{"compound": "tetragonal scandium rhodium oxide (Sc2RhO2)", "space_group": "I4/mmm", "method": "DFT-PBEsol", "net magnetic moment [μB per formula unit]": 0.00}
{"compound": "cubic HoGa2 intermetallic", "space_group": "Fd-3m", "method": "WC", "remark": "another spin order may be lower", "net magnetic moment [μB per formula unit]": 3.55}
{"compound": "cubic potassium yttrium osmium hydride (KYOsH6)", "space_group": "F-43m", "method": "DFT-r2SCAN", "net magnetic moment [μB per formula unit]": 0.00}
{"compound": "trigonal chromium manganese phosphide (CrMnP2)", "space_group": "P-3m1", "method": "DFT-PBE", "remark": "another spin order may be lower", "net magnetic moment [μB per formula unit]": 1.34}